Simulation summary

1. intermetallic Hf₂TiPb (space group I4/mmm): r²SCAN unit-cell volume 169.4 Å³, number of formula units Z 2
2. Y₄PNS₂ (space group P2/m): HISS volume of the unit cell (8 atoms) 157.8 Å³
3. yttrium nickel aluminum fluoride (Y₇Ni₈AlF₄₀) (space group P2): r2SCAN+U unit-cell volume 780.6 Å³, number of atoms in the cell 56
4. La3Cu7Pd2 (space group R-3m): r²SCAN unit cell volume (hexagonal axes) 626.1 Å³, number of atoms in the cell 36
5. CoCrAs2 (space group Pmn21): MACE-MPA-0 (machine-learned potential) cell volume (Z = 2) 115.6 Å³
6. intermetallic RuIrBi₆ (space group C2/m): r2SCAN+rVV10 cell volume V 904.3 Å³, number of formula units Z 4
7. intermetallic MnGa₂ (space group P1̄): r2SCAN+rVV10 volume of the unit cell 89.10 Å³, number of formula units Z 2
8. intermetallic Cr₃Co (space group Pm3̄n): r²SCAN cell volume 88.73 Å³, number of formula units Z 2